DFT results

Q: What does r2SCAN+rVV10 give for pyrochlore Sn2Lu2O7?
A: The cell volume V (Z = 8) is 1088 Å³.

Q: What does r2SCAN+D3(BJ) give for As4Te3 (R-3m)?
A: The conventional cell volume (hexagonal axes, Z = 6) is 1083 Å³.

Q: What does r2SCAN+rVV10 give for CsTlSn2Se6 (P1)?
A: The conventional cell volume is 321.9 Å³ and the number of formula units Z is 1.

Task: estimate the r2SCAN+D3(BJ) result for AlNaP2SeS5 (P1, no. 1).
Answer: volume of the unit cell 212.8 Å³, number of atoms in the cell 10 and volume per atom 21.28 Å³